MACE-MPA-0 (machine-learned potential) run on Sc₂AlN₃ in I4/mmm, +2% (001) biaxial strain, out-of-plane dimension fixed finished: strain energy = 11.24 meV/atom, avg. in-plane stress (+ = tension) = 7.936 GPa
PET-OMAD-S (machine-learned potential) run on Al3PAs2 in P3m1, -1% uniaxial strain along [1-100] finished: strain energy = 0.709 meV/atom, uniaxial tensile stress (negative in compression) = -1.020 GPa
PBEsol run on BaLaCuS₂Se in Cmcm, +3% (100) biaxial strain, out-of-plane dimension fixed finished: strain energy = 12.27 meV/atom, avg. in-plane stress (+ = tension) = 2.548 GPa
LDA run on Hg₂Zn₄S₃Se₃ in P3m1, uniaxially strained by +2% along [0001] finished: strain energy = 2.682 meV/atom, uniaxial tensile stress (negative in compression) = 2.041 GPa
r2SCAN run on Cs₂PtF₄Cl₂ in I4/mmm, uniaxially strained by +2% along [001], zero transverse strain finished: strain energy = 0.510 meV/atom, uniaxial tensile stress (negative in compression) = 0.346 GPa
r2SCAN run on RbLiGeF₆ in P312, shear strain of +1.2% between the [0001] and [11̄00] directions finished: strain energy = 0.108 meV/atom, shear component of the stress tensor = 0.186 GPa
r2SCAN-L run on BeO in P42/mnm, +0.5% uniaxial strain along [001] finished: strain energy = 0.161 meV/atom, uniaxial tensile stress (negative in compression) = 2.073 GPa
PET-OMAD-S (machine-learned potential) run on TaNb₅As₂P₄ in Imm2, biaxially strained by -1% in the (001) plane finished: strain energy = 3.106 meV/atom, avg. in-plane stress (+ = tension) = -3.103 GPa